DFT results

We ran PBEsol on Ga₂SbAs (P3m1) (4:4 superlattice) and found that its volume is 26 Å³/atom. When Si vacancy in Ge5Si11 (Cm) (site 2a at 1.0 0 0.5, in the growth that favours it most) is calculated with r2SCAN with HSE06 band edges, the formation energy for E_F in the middle of the band gap is 3.35 eV. We ran rev-vdW-DF2 on Mg2RuCu (P4/mmm) and found that its mean density of states in a window of roughly ±0.4 eV centred on E_F is 0.484 states/eV per atom. When YBr₃ (yttrium bromide) (P6₃/m) is calculated with PBEsol (remark: doubtful: the cell is unstable against strain in DFT), the stiffness matrix element C11 is 0.14 GPa, the stiffness matrix element C12 is 22.16 GPa, the stiffness matrix element C13 is 26.59 GPa, the stiffness matrix element C33 is 76.53 GPa and the stiffness matrix element C44 is 25.26 GPa. When MgLa₂InN (P4/mmm) is calculated with LDA (VWN), the mean density of states in a window of roughly ±0.2 eV centred on E_F is 0.395 states/eV per atom. We ran HSE06 with spin–orbit coupling on electrons as charge carriers in CsPO₂F₂ (cesium difluorophosphate) (Pnma) and found that its maximum PF/τ at 900 K is 15 ×10¹⁰ W/(m K² s). We ran r2SCAN on Sn(As) (site 1 of 4) in Hf₃Ni₄As₄ (P1) (1 in every 12 substituted) and found that its cell parameter a is 3.801 Å, its unit-cell edge length b is 6.415 Å, its c is 7.200 Å, its average bond length at the dopant site (7 nearest neighbors) is 2.697 Å and its ΔV_atom/V_atom is 1.050 %. We ran r2SCAN on CaYSn6 (P4/mmm) and found that its imaginary part of the interband dielectric function at 3 eV is 10 and its imaginary part of the interband dielectric function at 5 eV is 5.8. We ran r2SCAN+U on GaV₂O₆ (P4₂nm) and found that its V–O nearest-neighbor distance is 1.77 Å and its Ga–O nearest-neighbor distance is 1.94 Å. We ran r2SCAN on Ba₂VO₂F₅ (P1̄) and found that its electron occupation of the 2p subshell per fluorine atom is 5.7 and its centre of gravity of the occupied F 2p states with respect to the top of the valence band is -2.06 eV. When Ag₂CuGa₂ (C2/m) is calculated with PBEsol, the mean density of states in a window of roughly ±0.2 eV centred on E_F is 0.295 states/eV per atom. We ran r2SCAN with spin–orbit coupling on K₃CoH₆ (Pnma) and found that its valence-band spin splitting is 0.00 meV, its k-linear spin-splitting coefficient of the valence band is 0.00 eV Å, its spin splitting Δ_CB is 0.00 meV and its CB spin-splitting coefficient α is 0.00 eV Å.